A dilute Cu dopant in CoFe2Se4 [C2/m] was studied in r2SCAN (remark: it replaces Co), where its heat of solution ΔH_sol at the solubility limit equals 0.51 eV and its solute relaxation volume equals 2.1 Å³ per solute atom.

As2BFeO6 [C2/c] was studied in r2SCAN+U+rVV10, where its exfoliation energy per unit area equals 16.1 meV/Å², its energy per atom required to isolate a layer from the bulk equals 32 meV per atom, its interlayer binding energy without relaxation of the isolated layer equals 20.6 meV/Å² and its single-layer ionization energy (IE) equals 6.03 eV.

YCu2AgP2 [P-3m1] was studied in r2SCAN, where its single-crystal elastic constant C11 equals 223 GPa, its single-crystal elastic constant C12 equals 78.7 GPa, its single-crystal elastic constant C13 equals 64.4 GPa, its single-crystal elastic constant C33 equals 111 GPa, its single-crystal elastic constant C44 equals 32.4 GPa and its single-crystal elastic constant C14 equals 21.3 GPa.

Within r2SCAN, Al5CuY6 [Cmmm] is found to have an ε_2^inter(3 eV) of 15 and an ε_2^inter(5 eV) of 4.8.

Within HSE06, N_O in BaO2Se2SrZn2 [P3m1] (1c site (2/3, 1/3, 0.93)) is found to have a (0/+1) level relative to the valence band maximum of 0.56 eV, a donor ionization energy (0/+1) of 2.57 eV, an acceptor ionization energy (-1/0) of 1.91 eV and a (-1/0) level's depth below the conduction band minimum of 1.22 eV.

Within r2SCAN, the V_O-V_Al complex in rhombohedral perovskite AlLaO3 (remark: a level of v_Al–v_O may be missing) is found to have a metastable acceptor ionization energy (-1/0) of 0.23 eV.

BeFeGaV [F-43m] was studied in r2SCAN, where its C_abs/V of a small sphere in water (400–700 nm) equals 11 μm²/μm³ and its C_abs/V of a small sphere in water (700–1350 nm) equals 3.5 μm²/μm³.

Within r2SCAN with spin–orbit coupling, electrons in Sr2GaTaO6 [I4/m] is found to have a Seebeck coefficient α for a doping density of 1e+18/cm³ at 600 K of -724 μV K⁻¹, a Seebeck coefficient α for a doping density of 1e+19/cm³ at 600 K of -527 μV K⁻¹, a Seebeck coefficient α for a doping density of 1e+20/cm³ at 600 K of -333 μV K⁻¹ and a Seebeck coefficient α for a doping density of 1e+21/cm³ at 600 K of -165 μV K⁻¹.

Within r2SCAN+rVV10, Bi2Se [P-3m1] is found to have a mean atoms-in-molecules (AIM) basin volume for Bi of 30.8 Å³ and a mean atoms-in-molecules (AIM) basin volume for Se of 31.4 Å³.

the Ag2CdS2Se2Si (001) surface [C2] (half a layer of Cd termination above Se, from the bulk band edges) was studied in r2SCAN, where its surface EA equals 4.44 eV.

CuGa3Ni6 [P21/m] was studied in r2SCAN, where its shortest Ni–Ga bond length equals 2.41 Å, its shortest Ni–Cu bond length equals 2.46 Å and its Ni–Ni nearest-neighbor distance equals 2.46 Å.

MgO6SbSr2 [Fm-3m] was studied in HSE06, where its computed energy gap for one spin direction equals 5.68 eV.

Within vdW-DF2, a neutral C interstitial in Mg14NiSn [P-6m2] (32-atom cell, from the pure elements) (remark: doubtful: it includes the strain energy of another functional's geometry) is found to have an E_form of 0.33 eV.

Within r2SCAN+rVV10, BaCl8PbSr2 [Pmmm] is found to have a V/N of 29.1 Å^3/atom.

Within r2SCAN, Ti3Si [P42/n] is found to have an imaginary part of the interband dielectric function averaged over 800–2500 nm of 40.1, a spectrally averaged (700–1350 nm) volume-normalised absorption of a small nanosphere in water of 4.8 μm² per μm³ and a spectrally averaged (400–700 nm) volume-normalised absorption of a small nanosphere in water of 15.1 μm² per μm³.

Within r2SCAN+U, BaF6TlV [P3m1] is found to have a Tl-site V_zz of 0.096 ×10²¹ V/m², an electric field gradient asymmetry η at the thallium nucleus of 0.00, a Ba-site V_zz of -3.37 ×10²¹ V/m², an electric field gradient asymmetry η at the barium nucleus of 0.00, a Ba NQCC (absolute value) of 19.2 MHz and a highest nuclear quadrupole resonance frequency of barium of 9.62 MHz.

Within r2SCAN+rVV10, Ag2EuSe4Si [I222] is found to have a ΔE_hull of 36 meV per atom, a cohesive energy of 3.88 eV/atom and a density ρ of 6.13 g/cm³.

Al20PrV2 [Fd-3m] was studied in r2SCAN, where its orbital-resolved DOS at E_F for Pr 5d (eV⁻¹ per Pr atom) equals 0.50, its orbital-resolved DOS at E_F for V 3d (eV⁻¹ per V atom) equals 0.75 and its orbital-resolved DOS at E_F for Al 3p (eV⁻¹ per Al atom) equals 0.19.

Within r2SCAN with HSE06 band edges, V_Cu in AgCu2S4Sb [I-42m] is found to have an acceptor ionization energy (-1/0) of 0.02 eV and a (-1/0) level's depth below the conduction band minimum of 0.69 eV.

Nb4AlSiC2 [P-6m2] was studied in r2SCAN, where its cell parameter a equals 3.164 Å, its c-axis lattice parameter equals 13.14 Å, its density ρ equals 6.569 g/cm³, its average nearest-neighbour interatomic distance equals 2.335 Å and its closest atom–atom distance equals 2.187 Å.

Ce2Cs3S6Sc [C2/m] was studied in HSE06, where its computed band gap E_g equals 2.67 eV.

Within r2SCAN+rVV10, NNiSe [P21/c] is found to have an unscreened Drude plasma energy of 2.13 eV, a minimum principal-axis bare plasma energy ħω_p,min of 0.16 eV, an energy of the lowest plasmon mode of 3.91 eV, an optical transparency window width ΔE above the plasmon of 0.00 eV, a solar absorptivity of the opaque material of 54 % and a VLT (10 nm film) of 44 %.

C5A3 (Al6Ca5O14) was studied in r2SCAN, where its ΔE_hull equals 0.0 meV per atom, its cohesive energy equals 6.18 eV/atom and its density ρ equals 3.06 g/cm³. In experiments on Al6Ca5O14 (Cmc21), the density is 3067 kg/m³ (X-ray density).

Within r2SCAN+rVV10, the NiGe(001) (Pnma)/BaSe(100) (Fm-3m) interface (remark: this method failed a lab check: work of separation) is found to have an ideal work of separation (W_sep) of 0.68 J m-2.

Within r2SCAN+rVV10, the NbSi2(0001) (P6222)/BaTe3(101) (P-421m) interface (remark: this method failed a lab check: work of separation) is found to have an ideal work of separation (W_sep) of 1.51 J m-2.

VNi15Si4 [P4/mmm] was studied in r2SCAN, where its mean atoms-in-molecules (AIM) charge on V equals 1.17 e, its mean atoms-in-molecules (AIM) charge on Ni equals -0.19 e and its mean atoms-in-molecules (AIM) charge on Si equals 0.43 e.

Within r2SCAN, CuNbS2 [P63/mmc] is found to have a density-of-states mass of conduction electrons of 1.1 m_0, a conduction-band effective DOS at 300 K of 2.9e+19 per cm³, an energy difference between the first and second conduction bands of 1.17 eV, a valence-band hole effective mass of 0.66 m_0, a valence band DOS mass of 2.6 m_0 and an effective density of states in the valence band at 300 K of 1.1e+20 per cm³.

Within r2SCAN, the rock salt PSn (110) surface [Fm-3m] (half a layer of PSn termination above PSn) is found to have a surface energy γ of 0.61 J m-2.

Y2Ir4GaGe3 [P-4m2] was studied in r2SCAN, where its computed SOC-corrected band gap equals 0.00 eV.

Within WC, VCu [P4/mmm] is found to have a density of electronic states g(E) within roughly 0.2 eV on either side of the Fermi level of 1.098 states/eV per atom and a mean carrier speed at the Fermi energy of 4.028 10⁵ m/s.

Al5Rh2Ti [Cm] ([001] axis strained uniaxially by +0.8%) was studied in PBEsol, where its V/N equals 14.8 Å^3/atom.

the Br3LiSn (010) surface [P21/m] (6.5 Å thick) was studied in HISS, where its surface EA equals 3.46 eV.